Computed values

| Crystal | Symmetry | System | Theory | Remark | Result |
|---|---|---|---|---|---|
| Rb$_{3}$VO(CO$_{3}$)(O$_{2}$)$_{2}$ | Cm | temperature: 300 K | DFT-r2SCAN | - | frequency below which heat is carried in 100 nm grains (50%) 35 cm-1; frequency below which heat is carried in 100 nm grains (90%) 83 cm-1 |
| ZrSi | Pnma | - | DFT-r2SCAN | - | electrons per atom (filled shells, Zr 4d) 3.3; band centre from the Fermi level (filled shells, Zr 4d) -2.39 eV; electrons per atom (filled shells, Si 3p) 2.9; band centre from the Fermi level (filled shells, Si 3p) -3.83 eV |
| SrLaCu$_{2}$Ge$_{12}$ | I4/mmm | (100) biaxial strain, ε = +1% | DFT-r2SCAN | - | theoretical band gap 0.00 eV |
| BaMn$_{2}$C$_{2}$ | I4/mmm | - | r2SCAN + spin-orbit coupling | - | orbital moments (spins along c, Mn) -0.011 μB |
| strontium plumbate | I4/mcm | - | DFT-PBEsol | doubtful: the gap is so narrow that the bands may be inverted | electron effective mass 0.20 electron masses |
| Mg$_{3}$Co$_{4}$Ge$_{3}$ | P2$_{1}$/m | - | DFT-r2SCAN | - | density 6.09 g/cm³; energy above competing phases 53 meV/atom; cohesive energy 3.70 eV/atom; states at Fermi level 0.54 per eV per atom |
| AgCuBr$_{6}$ | P$\bar{1}$ | - | r2SCAN+rVV10 | - | electron effective mass 1.40 electron masses |
| Sr$_{4}$MgRe$_{2}$O$_{12}$ | R$\bar{3}$m | electrons | HSE06 + spin-orbit coupling | - | Seebeck coefficient at 900 K (doping 1e+18 per cm³) -805 μV/K; Seebeck coefficient at 900 K (doping 1e+19 per cm³) -606 μV/K; Seebeck coefficient at 900 K (doping 1e+20 per cm³) -408 μV/K; Seebeck coefficient at 900 K (doping 1e+21 per cm³) -209 μV/K |
| BaSr$_{2}$BiN | P4/mmm | - | r2SCAN+rVV10 | - | sunlight absorbed by an opaque piece 68 %; daylight through a 10 nm film 47 %; width of hyperbolic range 0.00 eV; mean interband ε2 from 800 to 2500 nm 1.8 |
| P-1 In4Sn3O12(001) on R-3m Sr2NBr(0001) | - | - | r2SCAN+rVV10 | - | work of separation 0.71 J/m²; shortest distance across 2.58 Å; interface dipole -0.04 eV |
| DyAl3 | Pm-3m | - | DFT-r2SCAN | - | interband ε2 (3 eV) 21; interband ε2 (5 eV) 8.6 |
| LiSrAs | Pnma | temperature: 600 K | DFT-r2SCAN | - | frequency below which heat is carried (50%) 59 cm-1; frequency below which heat is carried (90%) 116 cm-1 |
| Zr3Pd4Sb4 | I-42m | - | DFT-r2SCAN | - | gap slope with pressure 12.5 meV/GPa; theoretical gap slope with log volume -1.39 eV; theoretical least direct gap slope with log volume -0.53 eV; hydrostatic bulk modulus 111 GPa |
| Rb2NaI3 | Immm | - | r2SCAN+rVV10 shifted to the HSE06 gap | - | refractive index at 589 nm (along a) 1.78; refractive index at 589 nm (along b) 1.78; refractive index at 589 nm (along c) 1.79 |
| cubic K$_{2}$SiF$_{6}$ (111)/hexagonal InGaO$_{3}$ (0001) heterojunction | - | - | r2SCAN+rVV10 with HSE06 band edges | - | valence offset (film less substrate) -2.01 eV; conduction offset (film less substrate) 4.90 eV |
| DyRu2Si2 | I4/mmm | - | DFT-r2SCAN | - | phonon-limited resistivity at 300 K 15.0 μΩ cm |